Calculated properties

Crystal  Symmetry  Case  Functional  Compression modulus [GPa]
Os7Ir3B10  P-6m2, no. 187  spin-paired calculation  r²SCAN  360
K2Te  Fm-3m, no. 225  -  r2SCAN+rVV10  15
Mn3Al2B2  Cmmm, no. 65  -  r²SCAN  119
MnCo2  Fd-3m, no. 227  -  r²SCAN  165